DFT results

Formula & Symmetry & Theory & Volume of the conventional unit cell [Å³] & Number of formula units Z \\
\hline
La2Cr4Si3GeC2 & I4mm & DFT-PBEsol & 342.8 & 2 \\